DFT results

| formula | symmetry | theory | remark | result |
|---|---|---|---|---|
| tetragonal AlZn$_{2}$PN$_{4}$ | I$\bar{4}$2m | r²SCANh | - | magnetic moment 0.00 μB/formula unit |
| chalcopyrite-type zinc silicon phosphide | - | r²SCAN+rVV10 | - | total magnetic moment 0.00 μB per formula unit |
| orthorhombic NiCoCsF$_{6}$ | Imma | r2SCAN meta-GGA | - | total magnetic moment 2.00 μB per formula unit |
| monoclinic TaFeMg$_{2}$N$_{4}$ | P2/m | HSE06 hybrid DFT | not the ground state | magnetic moment 0.00 μB/formula unit |
| tetragonal manganese monoboride (MnB) | I4$_{1}$/amd | r2SCAN meta-GGA | - | magnetic moment 2.19 μB/formula unit |
| triclinic Ga$_{4}$P$_{4}$Se$_{3}$S$_{13}$ | P1 | HSE06+D3 | - | magnetic moment per formula unit 0.00 μB |
| Sc6RuTe2 | P-62m | DFT (PBE) | - | net moment 0.00 μB/formula unit |
| trigonal Ba$_{6}$Sb$_{4}$O$_{9}$ | P3m1 | r2SCAN meta-GGA | - | total spin moment 0.00 μB/formula unit |
| CrOsBr8 | C2 | r²SCAN+rVV10 | - | magnetic moment 0.00 μB per formula unit |
| SmPdSn | P-62m | r2SCAN meta-GGA | 4f moments left out | total spin moment per formula unit 0.00 μB |
| trigonal Co$_{2}$PbF$_{6}$ | P$\bar{3}$1m | r2SCAN meta-GGA | another spin order may be lower | total spin moment 6.00 μB per formula unit |
| monoclinic SiB$_{2}$O$_{5}$ | Cc | DFT (PBE) | - | net magnetic moment 0.00 μB per formula unit |
| orthorhombic WTa$_{2}$Si$_{2}$N$_{6}$ | Cmcm | r2SCAN meta-GGA | - | magnetic moment 0.00 μB per formula unit |
| orthorhombic NiPdCoMn | Pmm2 | WC | another spin order may be lower | magnetic moment 6.14 μB per formula unit |
| ZnS2 | P63/mmc | r²SCAN+rVV10 | - | total spin moment per formula unit 0.00 μB |
| rhombohedral MnAgTe$_{2}$ | R3m | SCAN | not the ground state | net magnetic moment 4.00 μB/formula unit |
| monoclinic zirconium tritelluride (ZrTe$_{3}$) | P2$_{1}$/m | optB88-vdW | - | magnetic moment 0.00 μB per formula unit |
| C40 VSi2 | P6422 | r²SCAN+rVV10 | the magnetic order is undecided | magnetic moment 0.19 μB/formula unit |
| tetragonal Bi$_{2}$SrLi$_{2}$ | P4/nmm | r²SCAN+rVV10 | - | total magnetic moment 0.00 μB/formula unit |
| tetragonal SnAl$_{2}$S$_{4}$ | I4 | r2SCAN meta-GGA | - | magnetic moment 0.00 μB per formula unit |
| orthorhombic Sc$_{2}$SiSe | Cmcm | r2SCAN meta-GGA | - | total spin moment per formula unit 0.00 μB |
| monoclinic Pu$_{2}$ThSe$_{3}$ | C2/m | r²SCAN+rVV10 | - | net moment per formula unit 0.00 μB |
| rhombohedral HgMgO$_{2}$ | R$\bar{3}$m | r2SCAN meta-GGA | - | total spin moment 0.00 μB/formula unit |
| orthorhombic Hf$_{8}$HgZn$_{2}$C$_{6}$Bi | Pmm2 | r2SCAN meta-GGA | - | net magnetic moment 0.00 μB/formula unit |
| cubic RuBa$_{2}$LiO$_{6}$ | Fm$\bar{3}$m | DFT (PBEsol) | - | magnetic moment 0.24 μB/formula unit |
| hexagonal Cr$_{3}$Hf$_{2}$Si | P6$_{3}$/mmc | DFT (PBE) | - | net magnetic moment per f.u. 0.00 μB |
| tetragonal barium tungstate (BaWO$_{4}$) | I4$_{1}$/amd | DFT (PBE) | - | total magnetic moment 0.00 μB per formula unit |
| Cs2Th2As3 | R-3m | rev-vdW-DF2 | - | net magnetic moment per f.u. 0.00 μB |
| trigonal InNi$_{6}$W | P$\bar{3}$m1 | r2SCAN meta-GGA | - | total spin moment 0.00 μB per formula unit |
| orthorhombic SnTi$_{3}$O | Cmcm | r2SCAN meta-GGA | - | magnetic moment 0.00 μB/formula unit |
| orthorhombic potassium ferrate(VI) (K$_{2}$FeO$_{4}$) | Pnma | r²SCANh | - | magnetic moment 0.00 μB per formula unit |
| orthorhombic WIn$_{3}$O$_{6}$ | C222$_{1}$ | r2SCAN meta-GGA | - | net magnetic moment 0.00 μB per formula unit |